Calculated properties

InGa2Sb3 (indium gallium antimonide) [Imm2]
functional: r²SCAN
lowest zone-center optical phonon frequency (negative if imaginary): 47.87 1/cm
κl,avg (300 K): 15.90 W m-1 K-1
direction-averaged lattice contribution to the thermal conductivity at 300 K with every element isotopically pure: 16.08 W m-1 K-1

AgCu2I4 [P-42m], -2.4% biaxial strain in the (001) plane
functional: PBEsol
lowest zone-center optical phonon frequency (negative if imaginary): 42.29 1/cm

CsKPdCl4 [Pmmm], +3% biaxial strain in the (001) plane, other dimensions held
functional: r²SCAN
lowest zone-center optical phonon frequency (negative if imaginary): 54.16 1/cm
average ε∞: 2.487
directionally averaged long-wavelength refractive index: 1.577

CsCl-type rhodium aluminide, +2% strain along the [110] axis, no transverse cell relaxation
functional: PET-OMat-S (machine-learned potential)
lowest zone-center optical phonon frequency (negative if imaginary): 245.3 1/cm